| crystal | space group | system | theory | remark | result |
|---|---|---|---|---|---|
| AgAsS2 | C2/c | - | DFT (r2SCAN) | - | Pugh's ratio B/G 3.43; longitudinal sound velocity 3.54 km/s; v_t 1.62 km/s; average sound velocity 1.83 km/s; Debye temperature T_D 199 K; κ_min 0.50 W/(m·K) |
| 8H-ZnS | P63mc | Fe on Zn's site, site 2b at 1/3 2/3 0.12, in the growth that favours it most | r2SCAN with HSE06 band edges | - | energy of defect formation with the Fermi level at the gap centre 0.25 eV |
| AlNiFrF6 | Imma, orthorhombic | absolute temperature 600 K | r2SCAN+U | - | cubic-to-harmonic force ratio in percent at classical thermal displacements 27; Γ_4ph as a percentage of Γ_total for heat-carrying phonons 23; percentage of lattice thermal conductivity from wave-like tunnelling 39 |
| Pt3Co2 | I4/mmm, tetragonal | - | r2SCAN with spin–orbit coupling | - | total spin magnetisation (μ₀M_spin) 0.89 T |
| Sc2RuSi2 | P4/mbm | - | DFT (r2SCAN) | - | V_zz(Sc) 0.76 ×10²¹ V/m²; scandium electric field gradient (EFG) asymmetry parameter 0.55; magnitude of the Sc quadrupole coupling constant 4.07 MHz; highest NQR transition frequency for Sc 0.844 MHz; V_zz(Ru) 8.11 ×10²¹ V/m²; ruthenium electric field gradient (EFG) asymmetry parameter 0.00 |
| AlY6S4 | Cmcm, orthorhombic | - | DFT (r2SCAN) | - | stiffness coefficient c44 32.9 GPa; stiffness coefficient c55 48.5 GPa; stiffness coefficient c66 75.7 GPa |
| CsB2PO6 | Pna2_1, orthorhombic | - | DFT (r2SCAN) | - | bulk modulus B 29 GPa |
| Zn5Ir2RhMg2 | P4/mbm, tetragonal | - | DFT (r2SCAN) | - | bulk resistivity times mean free path along the axis where the product is largest 28.5 ×10⁻¹⁶ Ω m² |
| Pb2S | P4/nmm, tetragonal | - | r2SCAN+rVV10 | - | E_hull (compound itself excluded from the hull) 17 meV/atom; E_coh per atom 3.52 eV atom⁻¹; D(E_F) 0.19 per eV per atom |
| Al6Ba4O13 | R32, rhombohedral | - | hybrid DFT (HSE06) | - | calculated energy band gap 5.11 eV |
| BaLa4O6 | C2/m | - | DFT (r2SCAN) | - | net spin moment 0.00 Bohr magnetons per atom |
| P63/mmc NiSb(10-11) on R-3m RbNdO2(10-14) | - | - | r2SCAN+rVV10 | - | minimum atom–atom distance between film and substrate 1.82 angstrom; interfacial dipole 2.41 eV |
| MnCr2VO8 | Cmmm | - | hybrid DFT (HSE06) | - | calculated energy band gap 0.00 eV |
| CoDyH6 | R-3m, rhombohedral | - | DFT (r2SCAN) | - | energy separation between the two highest valence bands 0.00 eV |
| VFr2Br6 | Fm-3m, cubic | In substituting for vanadium, 1 out of 4 | DFT (PBEsol) | - | average DOS within approximately ±0.4 eV of the Fermi level 0.390 states/eV per atom; spin polarization near the Fermi level 81.89 %; net μ_spin per cell 1.999 μB; maximum atom-resolved spin moment 0.759 μB |
| ordered In0.5Al0.5O | R-3m, rhombohedral | - | DFT (r2SCAN) | - | In-projected ⟨ω_ph⟩ 137 cm-1; Al-projected ⟨ω_ph⟩ 408 cm-1; O-projected ⟨ω_ph⟩ 481 cm-1 |
| InY3S6 | R3, rhombohedral | - | DFT (r2SCAN) | - | bulk modulus B 76 GPa |
| alpha-quartz GeO2 | - | defect pair of Si substituting for Ge and F substituting for O | hybrid DFT (HSE06) | F_O–Si_Ge(-1) has rearranged away from the named sites; shallow levels aren't counted | lowest stable charge state -1 e |
| V2MnK2O7 | P-42_1m, tetragonal | - | r2SCAN+U and HSE06 | signs depend on the cell's orientation | piezoelectric stress coefficient e14 0.01 C m⁻²; piezoelectric stress coefficient e36 -0.13 C m⁻² |
| Sc2Pt4AlGe | Amm2 | (010) surface, 7.0 Å film | DFT (PBEsol) | - | calculated energy band gap 0.00 eV |
| PrRbS2 | R-3m, rhombohedral | - | r2SCAN+rVV10 shifted to the HSE06 gap | - | refractive index in the long-wavelength limit 2.15; ε_inf 4.64; n(589 nm) 2.26; zero-frequency electronic birefringence Δn(0) 0.106; birefringence value (Δn) at λ = 589 nm 0.133; V_d 14 |
| In4MgY5 | P4/mmm, tetragonal | - | DFT (r2SCAN) | - | Y 4d orbital occupancy per atom 2.2; mean energy of the filled yttrium 4d states measured from the Fermi level -1.73 eV; In 5s orbital occupancy per atom 1.2; mean energy of the filled indium 5s states measured from the Fermi level -5.88 eV; In 5p orbital occupancy per atom 2.3; mean energy of the filled indium 5p states measured from the Fermi level -2.14 eV |
| C_Si substitutional impurity at the NiSi(001)∥Si(001) interface | - | 1.12×10¹⁴ cm⁻² | hybrid DFT (HSE06) | another sort of site lies lower; the contact is strongly strained; an idealized interface; the same calculation in r2SCAN failed its lab check | ΔE_seg (bulk Si → interface) -1.02 eV; dopant energy at the interface relative to that in bulk NiSi -3.53 eV; impurity energy in bulk NiSi relative to bulk silicon 2.51 eV |
| ZnFe4Zr | F-43m, cubic | - | DFT (r2SCAN) | - | CIELAB lightness L* 80; CIELAB a* -5; yellowness (b*) 8; C* (CIELAB color) 9 |